At the r2SCAN+rVV10 level, monoclinic LaTiAs$_2$ [P2$_1$/m, No. 11] shows a unit cell volume (8 atoms) of 195.3 Å³.

According to r2SCAN+D3(BJ), monoclinic ZnTe [C2/m, No. 12] has a unit cell volume of 222.9 Å³ and a number of formula units Z of 4.

According to r2SCAN+U, BaCoSiO4 [Cc] has a unit cell volume (28 atoms) of 421.4 Å³.

At the r2SCAN level, cubic Ti$_2$GeN$_4$ [Fd$\bar{3}$m, No. 227] shows a unit cell volume of 586.9 Å³, a number of atoms in the cell of 56 and a volume per atom of 10.48 Å³.

At the r2SCAN level, RhRu2O6 [Pbcn] shows a unit cell volume of 372.6 Å³, a number of atoms in the cell of 36 and a volume per atom of 10.35 Å³.

According to r2SCAN, orthorhombic Pb$_2$HfO$_4$ [Aea2, No. 41] has a unit cell volume of 445.2 Å³ and a number of formula units Z of 4.

At the HISS level, tetragonal MoB [I4$_1$/amd, No. 141] shows a unit cell volume (Z = 8) of 160.5 Å³ and a volume per atom of 10.03 Å³.

According to PBEsol, trigonal YLuO$_3$ [P3m1, No. 156] has a unit cell volume of 63.56 Å³ and a number of atoms in the cell of 5.

At the r2SCAN0+SOC level, monoclinic MgPbSn$_2$Te$_4$ [P2/m, No. 10] shows a unit cell volume of 250.3 Å³ and a number of atoms in the cell of 8.

According to r2SCAN, tetragonal LiZnBN$_2$ [I$\bar{4}$m2, No. 119] has a unit cell volume of 119.9 Å³ and a number of formula units Z of 2.

At the MACE-MPA-0 (machine-learned potential) level, Al6N2P3As [P3m1] shows a unit cell volume (Z = 1) of 210.2 Å³ and a volume per atom of 17.51 Å³.

According to PBEsol, Ba2TiNbO6 [P4/mmm] has a unit cell volume (10 atoms) of 131.1 Å³.

At the PBEsol level, hexagonal W$_4$AlC$_2$As [P$\bar{6}$m2, No. 187] shows a unit cell volume of 105.7 Å³, a number of atoms in the cell of 8 and a volume per atom of 13.22 Å³.

At the LDA level, NiFe [R-3m] shows a unit cell volume (hexagonal axes) of 62.02 Å³ and a number of formula units Z of 3.

At the r2SCAN+rVV10 level, trigonal Y$_2$NiSnSe$_6$ [P$\bar{3}$1m, No. 162] shows a unit cell volume (Z = 1) of 289.9 Å³ and a volume per atom of 28.99 Å³.

At the r2SCAN level, monoclinic AgGaTeS [Cc, No. 9] shows a unit cell volume (Z = 4) of 412.3 Å³ and a volume per atom of 25.77 Å³.

According to SevenNet-l3i5 (machine-learned potential), Fe3Ni [P63/mmc] (remark: not the ground state) has a unit cell volume of 93.86 Å³, a number of formula units Z of 2 and a volume per atom of 11.73 Å³.

At the r2SCAN level, orthorhombic HoPdGa$_2$ [Cmcm, No. 63] shows a unit cell volume (16 atoms) of 289.3 Å³.

At the SevenNet-l3i5 (machine-learned potential) level, orthorhombic Ti$_2$Pd$_2$SiGe [Pmn2$_1$, No. 31] shows a unit cell volume (12 atoms) of 185.1 Å³.

According to PBE, fluorite TiO$_2$ [Fm$\bar{3}$m, No. 225] has a unit cell volume (12 atoms) of 112.7 Å³ and a volume per atom of 9.390 Å³.

At the r2SCAN+rVV10 level, monoclinic Cu$_3$Hg$_2$S$_2$Cl$_3$ [C2/m, No. 12] shows a unit cell volume of 845.6 Å³ and a number of atoms in the cell of 40.

According to r2SCAN, Sc3CoAl3Ga2 [P-62m] has a unit cell volume of 152.7 Å³, a number of formula units Z of 1 and a volume per atom of 16.97 Å³.

At the r2SCAN+rVV10 level, orthorhombic AcCuSnSe$_3$ [Cmcm, No. 63] shows a unit cell volume of 608.9 Å³, a number of formula units Z of 4 and a volume per atom of 25.37 Å³.

According to r2SCAN, MgH2 [I41/amd] has a unit cell volume of 134.3 Å³, a number of atoms in the cell of 12 and a volume per atom of 11.19 Å³.

At the SevenNet-0 (machine-learned potential) level, Ni2In3 [P-3m1] shows a unit cell volume of 90.58 Å³ and a number of formula units Z of 1.

According to r2SCAN, tetragonal Th$_2$N$_2$Se [I4/mmm, No. 139] has a unit cell volume of 206.0 Å³, a number of formula units Z of 2 and a volume per atom of 20.60 Å³.

At the LDA level, tetragonal WInAl$_2$ [I4/mmm, No. 139] shows a unit cell volume (Z = 2) of 129.7 Å³.

At the MACE-MPA-0 (machine-learned potential) level, Zn2SeTe [P3m1] shows a unit cell volume of 106.9 Å³ and a number of formula units Z of 1.

According to r2SCAN, orthorhombic RbCdIn$_2$P$_3$ [Ama2, No. 40] has a unit cell volume of 783.2 Å³ and a number of atoms in the cell of 28.

According to r2SCAN+rVV10, InAsSe3 [R3m] has a unit cell volume (hexagonal axes) of 363.4 Å³ and a number of formula units Z of 3.

At the r2SCAN level, rhombohedral K$_2$Na$_2$CdP$_2$ [R$\bar{3}$m, No. 166] shows a unit cell volume (hexagonal axes, Z = 3) of 654.4 Å³ and a volume per atom of 31.16 Å³.

At the PET-OMat-S (machine-learned potential) level, In4Ga2Sb5P [C2] shows a unit cell volume of 628.6 Å³ and a number of atoms in the cell of 24.